{"formula": "cubic Pt3Co", "sg": "Pm-3m, no. 221", "case": "+1% uniaxial strain along [001]", "xc": "PBEsol+DMFT", "linear specific heat coefficient γ [mJ/(mol K²)]": 75.72}
{"formula": "orthorhombic Ni2Y7TeSe", "sg": "Imm2, no. 44", "xc": "PBEsol+DMFT", "linear specific heat coefficient γ [mJ/(mol K²)]": 20.80}
{"formula": "Y2NiAg", "sg": "Amm2", "case": "+6.75% shear strain between [001] and [100]", "xc": "PBEsol+DMFT", "linear specific heat coefficient γ [mJ/(mol K²)]": 6.108}
{"formula": "SrRh2B2N", "sg": "I4/mmm", "xc": "PBEsol+DMFT", "linear specific heat coefficient γ [mJ/(mol K²)]": 3.450}
{"formula": "monoclinic Nb2LaO6", "sg": "C2/m, no. 12", "case": "(110) slab, 11.0 Å film", "xc": "PBEsol+DMFT", "linear specific heat coefficient γ [mJ/(mol K²)]": 12.636}
{"formula": "orthorhombic Ni4NdLaGe2Sb2", "sg": "Imma, no. 74", "xc": "PBEsol+DMFT", "linear specific heat coefficient γ [mJ/(mol K²)]": 13.96}
{"formula": "Sc2HfNbGe2", "sg": "P-4m2", "xc": "PBEsol+DMFT", "linear specific heat coefficient γ [mJ/(mol K²)]": 12.054}
{"formula": "orthorhombic Al2NiLu", "sg": "Cmcm, no. 63", "xc": "PBEsol+DMFT", "linear specific heat coefficient γ [mJ/(mol K²)]": 3.928}
{"formula": "Ba2Fe3CuGa10", "sg": "Cm", "xc": "PBEsol+DMFT", "linear specific heat coefficient γ [mJ/(mol K²)]": 47.39}
{"formula": "trigonal V2SnS5Te", "sg": "P3m1, no. 156", "case": "on the lattice of SnMo2S5Te", "xc": "PBEsol+DMFT", "linear specific heat coefficient γ [mJ/(mol K²)]": 39.222}
{"formula": "VCrSnC", "sg": "P-3m1", "xc": "PBEsol+DMFT", "linear specific heat coefficient γ [mJ/(mol K²)]": 16.596}
{"formula": "tetragonal Ni4CaSb2", "sg": "P4_2/mnm, no. 136", "case": "(100) slab, 11.3 Å film", "xc": "PBEsol+DMFT", "linear specific heat coefficient γ [mJ/(mol K²)]": 20.853}